Calculated properties

crystal  space group  method  result
CdNaRbTe2  C2  MACE-MPA-0 (machine-learned potential)  cell volume V (10 atoms) 368.7 Å³; volume per atom 36.87 Å³
CuAgSb  F-43m  optB88-vdW  unit cell volume 260.0 Å³; number of formula units Z 4
Cd3S2Se  P3m1  DFT (LDA)  cell volume 296.4 Å³; number of formula units Z 2
LiAgS  Cmcm  DFT (LDA)  unit cell volume (12 atoms) 205.3 Å³
α-quartz germanium dioxide  -  MACE-MPA-0 (machine-learned potential)  unit-cell volume (Z = 3) 129.3 Å³
Mg4Ba2Sb3As  Cm  DFT-PBEsol  unit-cell volume 606.4 Å³; number of atoms in the cell 20; volume per atom 30.32 Å³
TaMo3As4  P-6m2  DFT-PBE  unit-cell volume (Z = 1) 133.5 Å³; volume per atom 16.68 Å³
BaPbHf2O6  P4/mmm  DFT-PBEsol  unit cell volume 141.0 Å³; number of formula units Z 1
PbSn3O8  Immm  DFT-r2SCAN  unit cell volume 302.7 Å³; number of atoms in the cell 24; volume per atom 12.61 Å³
Sn2AuCu  P-3m1  DFT-r2SCAN  volume of the unit cell (4 atoms) 82.76 Å³; volume per atom 20.69 Å³
Cd4SnSe2Te3  R3m  DFT-PBEsol  cell volume V (hexagonal axes) 770.5 Å³; number of formula units Z 3
SnCdSTe  P21/m  DFT-PBEsol  conventional cell volume 200.8 Å³; number of formula units Z 2; volume per atom 25.11 Å³